[phonons at Γ and the response to a field (r2SCAN)] anduoite (ruthenium diarsenide), temperature: 300, bands: hse06, carriers: electrons, doping: 19: εs (AMSET input) = 31.7, effective PO phonon energy ħω_PO = 36 meV
[phonons at Γ and the response to a field (r2SCAN+rVV10)] Sb2Te2S [R3m], temperature: 300, bands: hse06, carriers: holes, doping: 19: εs (AMSET input) = 536.6, effective PO phonon energy ħω_PO = 20 meV
[phonons at Γ and the response to a field (r2SCAN)] AgZn₂GaS₄ [I4̄2m, no. 121]: εs (AMSET input) = 8.8, effective PO phonon energy ħω_PO = 40 meV
[phonons at Γ and the response to a field (r2SCAN)] YAgSe₂ [P3m1, no. 156], temperature: 900, bands: hse06, carriers: holes, doping: 19: εs (AMSET input) = 14.0, effective PO phonon energy ħω_PO = 27 meV
[phonons at Γ and the response to a field (r2SCAN)] Mg2GeSe4 [Pnma]: εs (AMSET input) = 10.5, effective PO phonon energy ħω_PO = 34 meV
[phonons at Γ and the response to a field (r2SCAN)] Cd2GeSiP4 [I-4], temperature: 900, bands: hse06, carriers: holes, doping: 19: εs (AMSET input) = 12.7, effective PO phonon energy ħω_PO = 38 meV
[phonons at Γ and the response to a field (r2SCAN+rVV10)] InSbSe [Pm, no. 6]: εs (AMSET input) = 9.8, effective PO phonon energy ħω_PO = 21 meV
[phonons at Γ and the response to a field (r2SCAN+rVV10)] CsGaS₂-mC16 [C2/c, no. 15]: εs (AMSET input) = 7.2, effective PO phonon energy ħω_PO = 19 meV
[phonons at Γ and the response to a field (r2SCAN+rVV10)] TlScSe₂ [R3̄m, no. 166], temperature: 300, bands: hse06, carriers: electrons, doping: 19: εs (AMSET input) = 25.7, effective PO phonon energy ħω_PO = 22 meV
[phonons at Γ and the response to a field (r2SCAN)] beta-zirconium(II) iodide, temperature: 900, bands: hse06, carriers: holes, doping: 19: εs (AMSET input) = 13.4, effective PO phonon energy ħω_PO = 20 meV
[phonons at Γ and the response to a field (r2SCAN)] LaCdAsO [P4/nmm, no. 129], temperature: 300, bands: hse06, carriers: holes, doping: 19: εs (AMSET input) = 27.1, effective PO phonon energy ħω_PO = 32 meV